Simulation summary

r2SCAN+rVV10 predicts that Ag2Sn3Se4 (No. 12) has an incompressibility of 42 GPa. r2SCAN meta-GGA gives Ca5Au2 (No. 15) an incompressibility of 31 GPa. EAM (force field) gives TaPd (No. 129) (remark: doubtful: it relaxed to a cell whose proportions differ from the given one's by over 8%) an incompressibility of 168 GPa. MACE-MPA-0 (machine-learned potential) gives MoCu3Te4 (No. 215) an incompressibility of 24 GPa. r2SCAN meta-GGA predicts that Li3Pd4Cu2 (No. 164) has an incompressibility of 105 GPa. r2SCAN+U predicts that Fe2(O2)F5 (No. 74) has an incompressibility of 36 GPa. r2SCAN meta-GGA gives Sr2YVO6 (No. 12) an incompressibility of 154 GPa. r2SCAN+rVV10 predicts that C2H7N4O5PZn (No. 14) has an incompressibility of 38 GPa. r2SCAN meta-GGA predicts that ScZr2Rh9 (P4/mmm) has an incompressibility of 221 GPa. r2SCAN meta-GGA gives Na11Zr24N36 (No. 162) an incompressibility of 133 GPa. GGA-PBEsol predicts that Ru3Ga (No. 221) (on the lattice of Fe3Ga) has an incompressibility of 522 GPa. PET-OMat-S (machine-learned potential) predicts that Zr2RhHg (No. 123) (remark: doubtful: the cell is unstable against strain in DFT) has an incompressibility of 113 GPa.